* Pb4CdTe2Se3 [Cm, monoclinic]: DFT-HSE06 conventional cell volume 618.9 Å³, number of formula units Z 2